Within DFT (r2SCAN), LaLuS$_3$ (Cmcm) is found to have a cell volume V of 473.0 Å³ and a number of atoms in the cell of 20.

Si$_2$O$_3$(SO$_4$) (C2) was studied in r2SCAN0, where its cell volume V equals 257.8 Å³, its number of formula units Z equals 2 and its volume per atom equals 12.89 Å³.

Ge$_6$O (P$\bar{3}$1c) was studied in SevenNet-0 (machine-learned potential), where its cell volume V (Z = 2) equals 243.0 Å³.

Within HSEsol, Cs$_8$Sm$_8$TiGe$_7$Se$_{32}$ (P1) is found to have a cell volume V of 1734 Å³ and a number of atoms in the cell of 56.

Within DFT (PBEsol), Pd$_5$Au (C2/m) is found to have a cell volume V of 179.3 Å³, a number of formula units Z of 2 and a volume per atom of 14.94 Å³.

PtAu2ZrO5 (Pm) was studied in DFT (r2SCAN), where its cell volume V equals 953.3 Å³, its number of atoms in the cell equals 72 and its volume per atom equals 13.24 Å³.

Within r2SCAN+rVV10, HfOsTe (F$\bar{4}$3m) is found to have a cell volume V of 247.6 Å³ and a number of atoms in the cell of 12.

Within r2SCAN+U, NdAc$_3$Fe$_4$O$_{12}$ (P4$_2$/mmc) is found to have a cell volume V (Z = 2) of 498.8 Å³ and a volume per atom of 12.47 Å³.

LaZnAsTe (P3m1) was studied in r2SCAN+rVV10, where its cell volume V (Z = 1) equals 113.5 Å³ and its volume per atom equals 28.38 Å³.

Within r2SCAN+rVV10, La2GeTe4 (C2/m) is found to have a cell volume V (Z = 2) of 503.7 Å³ and a volume per atom of 35.98 Å³.

Within DFT-LDA, WNbS$_4$ (P$\bar{6}$m2) is found to have a cell volume V (6 atoms) of 105.6 Å³ and a volume per atom of 17.59 Å³.

Within DFT-LDA, CdCuO2 (P-4m2) is found to have a cell volume V of 45.14 Å³ and a number of atoms in the cell of 4.

Sc$_6$AsS$_5$ (C2/m) was studied in SevenNet-0 (machine-learned potential), where its cell volume V equals 439.9 Å³ and its number of atoms in the cell equals 24.

KCuHfSe$_3$ (Cmcm) was studied in r2SCAN+rVV10, where its cell volume V equals 561.6 Å³ and its number of atoms in the cell equals 24.

barium zinc fluoride (Cmc2$_1$) was studied in PET-MAD-S 1.6 (machine-learned potential), where its cell volume V (24 atoms) equals 354.1 Å³.

RuNbN$_2$ (P$\bar{3}$m1) was studied in PET-MAD-S 1.6 (machine-learned potential), where its cell volume V equals 85.49 Å³ and its number of atoms in the cell equals 8.

Mo$_6$Al$_7$ (R$\bar{3}$m) was studied in r2SCAN+rVV10, where its cell volume V (hexagonal axes) equals 574.4 Å³, its number of formula units Z equals 3 and its volume per atom equals 14.73 Å³.

Within CHGNet 0.3.0 (machine-learned potential), HfSn$_3$O$_8$ (P2/m) is found to have a cell volume V (Z = 1) of 151.5 Å³ and a volume per atom of 12.63 Å³.

Within HISS, Ba3SrAsBiO (Imm2) is found to have a cell volume V of 472.3 Å³ and a number of atoms in the cell of 14.

BaSrIn (F$\bar{4}$3m) was studied in MACE-MPA-0 (machine-learned potential), where its cell volume V (Z = 4) equals 570.4 Å³.

Rb$_3$Ac$_2$NpS$_6$ (C2/m) was studied in r2SCAN+rVV10, where its cell volume V (24 atoms) equals 749.0 Å³.

Within hybrid DFT (HSE06), TiCo$_2$Al$_5$ (P2/m) is found to have a cell volume V (Z = 1) of 109.4 Å³.

Within DFT (r2SCAN), vanadium digermanide (P6$_2$22) is found to have a cell volume V (9 atoms) of 129.7 Å³.

Ba$_2$PtAl (R3m) was studied in HISS, where its cell volume V (hexagonal axes) equals 468.4 Å³ and its number of formula units Z equals 3.